DFT results

Calculations on Sc2Te2ClBr in Cm with r²SCAN+rVV10+SOC yield a volume of the unit cell of 401.5 Å³, a number of formula units Z of 2 and a volume per atom of 33.46 Å³.
Calculations on W2Se3S in Cm with PET-OMAD-S+D3(BJ) (machine-learned potential) yield a unit cell volume (24 atoms) of 438.9 Å³.
Calculations on YMg2Ag2Sn2 in R-3m with r2SCAN meta-GGA yield a cell volume (hexagonal axes, 21 atoms) of 461.6 Å³ and a volume per atom of 21.98 Å³.
Calculations on Ga(IO3)3 in P63 with r²SCAN+rVV10 yield a volume of the unit cell (26 atoms) of 359.6 Å³ and a volume per atom of 13.83 Å³.
Calculations on C6H4BClF3AsO2 in C2/c with r²SCAN+D3(BJ)-ATM yield a unit cell volume (Z = 8) of 1975 Å³ and a volume per atom of 13.71 Å³.
Calculations on CsKNa2Se2 in P4mm with vdW-DF3-opt2 yield a unit cell volume of 185.9 Å³ and a number of formula units Z of 1.
Calculations on ZrMoN2 in P-3m1 with GGA-PBEsol yield a cell volume of 43.19 Å³ and a number of atoms in the cell of 4.
With r²SCAN+D3(BJ), we obtain for Bi4TeSe5 in Cm a volume of the conventional unit cell of 601.7 Å³, a number of atoms in the cell of 20 and a volume per atom of 30.09 Å³.
Calculations on In2MnZnF6 in Fm-3m with MACE-MPA-0 (machine-learned potential) yield a unit cell volume of 622.8 Å³ and a number of formula units Z of 4.
With r2SCAN meta-GGA, we obtain for CaPtF6 in R-3 a unit cell volume (hexagonal axes, 24 atoms) of 351.1 Å³.
With PET-OMat-S (machine-learned potential), we obtain for Pb6HgS6Se in R3m (remark: doubtful: it relaxed to a cell whose proportions differ from the given one's by over 8%) a conventional cell volume (hexagonal axes, Z = 3) of 1462 Å³ and a volume per atom of 34.81 Å³.
Calculations on YNiZn3 in P21/m with GGA-PBEsol yield a unit cell volume of 163.4 Å³, a number of formula units Z of 2 and a volume per atom of 16.34 Å³.